First-principles data

rhombohedral LaNiO3, double counting: following, kelvin: 600
functional: PBEsol+DMFT at 600 K
magnetic ions' share of the states at the poorer edge of the gap by DMFT, taken as 0 if there is no gap or a wide band sets it: 0.0 %

cubic Fe4HgSb12 [Im-3], double counting: fixed, kelvin: 600
functional: PBEsol+DMFT at 600 K with a fixed double counting
magnetic ions' share of the states at the poorer edge of the gap by DMFT, taken as 0 if there is no gap or a wide band sets it: 0.0 %

CsCo2O6 [Fd-3m], double counting: following, kelvin: 600
functional: PBEsol+DMFT at 600 K
magnetic ions' share of the states at the poorer edge of the gap by DMFT, taken as 0 if there is no gap or a wide band sets it: 0.0 %

monoclinic Li2TcO3 [C2/c], double counting: following, kelvin: 600
functional: PBEsol+DMFT at 600 K
magnetic ions' share of the states at the poorer edge of the gap by DMFT, taken as 0 if there is no gap or a wide band sets it: 69 %

Mn3O4 [I41/amd], u: 4.6, double counting: following, kelvin: 600
functional: PBEsol+DMFT at 600 K with U = 4.6 eV
magnetic ions' share of the states at the poorer edge of the gap by DMFT, taken as 0 if there is no gap or a wide band sets it: 60 %

hexagonal CsVCl3 [P63/mmc], u: 4.6, double counting: following, kelvin: 600
functional: PBEsol+DMFT at 600 K with U = 4.6 eV
magnetic ions' share of the states at the poorer edge of the gap by DMFT, taken as 0 if there is no gap or a wide band sets it: 86 %

tetragonal Fe2Co4AlSi [P4/mmm], double counting: fixed, kelvin: 600
functional: PBEsol+DMFT at 600 K with a fixed double counting
magnetic ions' share of the states at the poorer edge of the gap by DMFT, taken as 0 if there is no gap or a wide band sets it: 0.0 %

NiAs-type TiSb
functional: PBEsol+DMFT at 600 K with a fixed double counting
magnetic ions' share of the states at the poorer edge of the gap by DMFT, taken as 0 if there is no gap or a wide band sets it: 0.0 %

CoFeVO4 [Imma], double counting: fixed, kelvin: 600
functional: PBEsol+DMFT at 600 K with a fixed double counting
magnetic ions' share of the states at the poorer edge of the gap by DMFT, taken as 0 if there is no gap or a wide band sets it: 0.0 %

Pr2Ti2O3Se2 [I4/mmm], u: 5.7, double counting: following, kelvin: 600
functional: PBEsol+DMFT at 600 K with U = 5.7 eV
remark: 4f levels left out
magnetic ions' share of the states at the poorer edge of the gap by DMFT, taken as 0 if there is no gap or a wide band sets it: 0.0 %

cubic MnFeCo2 [Fm-3m], double counting: fixed, kelvin: 600
functional: PBEsol+DMFT at 600 K with a fixed double counting
magnetic ions' share of the states at the poorer edge of the gap by DMFT, taken as 0 if there is no gap or a wide band sets it: 0.0 %

MgCoNi6H2 [Fm-3m], double counting: fixed, kelvin: 600
functional: PBEsol+DMFT at 600 K with a fixed double counting
magnetic ions' share of the states at the poorer edge of the gap by DMFT, taken as 0 if there is no gap or a wide band sets it: 0.0 %

Na3CrO4 [I-42m], j: 0.1, double counting: following, kelvin: 600
functional: PBEsol+DMFT at 600 K with J = 0.1 eV
magnetic ions' share of the states at the poorer edge of the gap by DMFT, taken as 0 if there is no gap or a wide band sets it: 0.0 %

rhombohedral MgCoO3 [R-3], double counting: following, kelvin: 600
functional: PBEsol+DMFT at 600 K
magnetic ions' share of the states at the poorer edge of the gap by DMFT, taken as 0 if there is no gap or a wide band sets it: 78 %

rhombohedral MnHPO3 [R-3], double counting: following, kelvin: 600
functional: PBEsol+DMFT at 600 K
magnetic ions' share of the states at the poorer edge of the gap by DMFT, taken as 0 if there is no gap or a wide band sets it: 63 %
mean lasting moment of the Mn atoms by DMFT: 4.9 μB

L12 Fe3Ge, double counting: fixed, kelvin: 600
functional: PBEsol+DMFT at 600 K with a fixed double counting
magnetic ions' share of the states at the poorer edge of the gap by DMFT, taken as 0 if there is no gap or a wide band sets it: 0.0 %

CdCl2-type MnCl2, u: 4.5, double counting: following, kelvin: 600
functional: PBEsol+DMFT at 600 K with U = 4.5 eV
magnetic ions' share of the states at the poorer edge of the gap by DMFT, taken as 0 if there is no gap or a wide band sets it: 58 %

Heusler Ni2TiSn, double counting: fixed, kelvin: 600
functional: PBEsol+DMFT at 600 K with a fixed double counting
magnetic ions' share of the states at the poorer edge of the gap by DMFT, taken as 0 if there is no gap or a wide band sets it: 0.0 %

tetragonal KCoO2 [I-42d], double counting: following, kelvin: 600
functional: PBEsol+DMFT at 600 K
magnetic ions' share of the states at the poorer edge of the gap by DMFT, taken as 0 if there is no gap or a wide band sets it: 84 %

Sr3FeN3 [P63/m]
functional: PBEsol+DMFT at 600 K
magnetic ions' share of the states at the poorer edge of the gap by DMFT, taken as 0 if there is no gap or a wide band sets it: 0.0 %
mean lasting moment of the Fe atoms by DMFT: 2.2 μB

cubic SrRuO3, double counting: following, kelvin: 600
functional: PBEsol+DMFT at 600 K
magnetic ions' share of the states at the poorer edge of the gap by DMFT, taken as 0 if there is no gap or a wide band sets it: 0.0 %

orthorhombic Ba3SrCuO5 [Cmcm], double counting: following, kelvin: 600
functional: PBEsol+DMFT at 600 K
magnetic ions' share of the states at the poorer edge of the gap by DMFT, taken as 0 if there is no gap or a wide band sets it: 50 %

tetragonal RbBaFe4P4 [P4/mmm], double counting: fixed, kelvin: 600
functional: PBEsol+DMFT at 600 K with a fixed double counting
magnetic ions' share of the states at the poorer edge of the gap by DMFT, taken as 0 if there is no gap or a wide band sets it: 0.0 %

rhombohedral AlCr(BO3)2 [R-3], u: 5.7, double counting: following, kelvin: 600
functional: PBEsol+DMFT at 600 K with U = 5.7 eV
magnetic ions' share of the states at the poorer edge of the gap by DMFT, taken as 0 if there is no gap or a wide band sets it: 79 %